[DFT (r2SCAN)] Y2O2S (Immm): EFG tensor eigenvalue Vzz for S = 1.28 ×10²¹ V/m², electric field gradient asymmetry η at the sulfur nucleus = 0.16, magnitude of the S quadrupole coupling constant = 2.15 MHz, maximum sulfur nuclear quadrupole resonance (NQR) frequency = 1.08 MHz
[DFT (r2SCAN)] Zr3Cu4 (I4/mmm): volume per atom = 16.5 Å³/atom